First-principles data

Li3MnPtO6 (No. 5) | r2SCAN meta-GGA | atomization energy per atom with SOC: 4.40 eV per atom